- tetragonal Sr2TiRuO6 (strontium titanium ruthenium oxide) (P4/mmm): DFT-HSE06 (remark: other calculations of this phase find no net moment) total moment μ_tot 2.0 μB per formula unit
- monoclinic CrAu5 intermetallic (C2/m): DFT-PBEsol total moment μ_tot 0.00 μB per formula unit